Simulation summary

Nb2YO5N in P1 was studied in r2SCAN meta-GGA, where its effective electron mass at 2° to the a* axis equals 3.7 mₑ, its electron m* (∥ b) equals 5.4 mₑ and its electron effective mass at 2° from the c axis equals 47 mₑ. Within r2SCAN meta-GGA, MnNiCu2 in I-4m2 is found to have an abs(CQ) for Ni of 3.16 MHz and a highest Ni NQR frequency of 1.58 MHz. Within r2SCAN+rVV10, Sn-119 Moessbauer spectrometry of SnBr2 in P63/m is found to have a δ(Sn) relative to CaSnO3 or SnO2 of 3.99 mm/s, an electric quadrupole splitting at the tin nucleus of 0.52 mm/s, an electric field gradient Vzz at Sn of -5.59 ×10²¹ V/m² and a Sn-site field-gradient asymmetry parameter of 0.87. a CdCl2(0001)/CaF2(111) heterostructure was studied in r2SCAN+rVV10 with HSE06 band edges, where its hole barrier from the film into the substrate equals 0.699 eV and its electron barrier from the substrate into the film equals -3.93 eV. ScPdAuGa in F-43m was studied in r2SCAN meta-GGA, where its dip position in the reflection spectrum equals 440 nm and its reflectance R(λ_dip) equals 32 %. Zn2CdMg3O6 in P3m1 was studied in DFT (PBEsol), where its ΘD (elastic) equals 399.9 K. Within r2SCAN meta-GGA, La2RhGe2 in C2/m is found to have a reflectivity (450 nm) of 47 %, a reflectivity (550 nm) of 48 %, a reflectivity (633 nm) of 45 % and a reflectivity (650 nm) of 46 %. Oxygen-site nitrogen in Ba2OSe in Pmn21 was studied in r2SCAN+rVV10 with HSE06 band edges (remark: further charges may be stable), where its E(0/-) - E_VBM equals 1.34 eV and its E_CBM - E(0/-) equals 1.56 eV.